We ran r²SCAN+U on O6PdWYb2 (C2/m, #12) and found that its total magnetic moment per formula unit is 2.0 μ_B. When BaO6Ru2 (P-31m, #162) is calculated with DFT-r2SCAN, the net moment is 0.00 μB/formula unit. We ran AM05 on Ti2NbVS8 (Pmmm) and found that its magnetic moment per formula unit is 0.00 μB. We ran DFT-r2SCAN on Be2NiPd (Fm-3m, #225) and found that its total magnetic moment is 0.00 μB per formula unit. When Ag3Au6Ti (P21/m, #11) is calculated with DFT-r2SCAN, the total magnetic moment is 0.00 μB/formula unit. We ran HSE06+D3 on Ni31Si12 (P321) and found that its magnetic moment per formula unit is 0.00 μB. We ran PBE+U on BaF6Mn (Cmme, #67) (remark: another spin order may be lower) and found that its net magnetic moment is 3.00 μB/formula unit. When In4PdRh3 (I4/mmm, #139) is calculated with DFT-r2SCAN, the total magnetic moment is 0.00 μB per formula unit. When InOBr (P4/nmm) is calculated with r²SCAN+rVV10, the magnetic moment per formula unit is 0.00 μB. We ran DFT-r2SCAN on As2Ba2Cr3O2 (I4/mmm, #139) and found that its total magnetic moment is 0.00 μB per formula unit. When SnTi2 (Pnma, #62) is calculated with DFT-r2SCAN, the total magnetic moment is 0.00 μB/formula unit. When BaO4SrZr (Aem2, #39) is calculated with DFT-r2SCAN, the magnetic moment is 0.00 μB per formula unit. When MnPbSe2 (I41/amd, #141) is calculated with r²SCAN+rVV10, the magnetic moment is 0.00 μB per formula unit. We ran r²SCAN+rVV10 on AgCl6Cs2Sc (Fm-3m, #225) and found that its magnetic moment is 0.00 μB per formula unit. When Co7Ta (Fm-3m, #225) is calculated with DFT-r2SCAN (remark: another spin order may be lower), the total magnetic moment is 9.66 μB/formula unit. When C3Ta2Zr (Immm, #71) is calculated with DFT-r2SCAN, the total magnetic moment is 0.00 μB per formula unit.